At the r²SCAN+rVV10 level, the 119Sn Mössbauer parameters of ottemannite Sn2S3 [No. 62] shows a mean isomer shift δ with respect to CaSnO3 or SnO2 of 2.30 mm/s.

According to r²SCAN, the 119Sn Mössbauer parameters of Sn3Ag3Sc2 [No. 47] has a mean isomer shift δ with respect to CaSnO3 or SnO2 of 2.07 mm/s.

According to r²SCAN, the 119Sn Mössbauer parameters of Sn3PtCa2 [No. 8] has a mean isomer shift δ with respect to CaSnO3 or SnO2 of 2.03 mm/s.

At the r²SCAN level, the 119Sn Mössbauer parameters of Sn3Pt4MnSr2 [No. 115] shows a mean isomer shift δ with respect to CaSnO3 or SnO2 of 1.64 mm/s.

According to r²SCAN, the 119Sn Mössbauer parameters of Sn13Co2 [No. 2] has a mean isomer shift δ with respect to CaSnO3 or SnO2 of 2.40 mm/s.

According to r²SCAN, the 119Sn Mössbauer parameters of Sn3InMg4 [No. 47] has a mean isomer shift δ with respect to CaSnO3 or SnO2 of 2.42 mm/s.

At the r²SCAN level, the 119Sn Mössbauer parameters of Sn2CeLi [No. 63] shows a mean isomer shift δ with respect to CaSnO3 or SnO2 of 1.99 mm/s.

According to r²SCAN, the 119Sn Mössbauer spectrum of Co7Sn8 [P2/m] has a mean isomer shift δ with respect to CaSnO3 or SnO2 of 1.84 mm/s.

According to r²SCAN, the 119Sn Mössbauer parameters of Sn3InPd4Ba2 [No. 115] has a mean isomer shift δ with respect to CaSnO3 or SnO2 of 1.92 mm/s.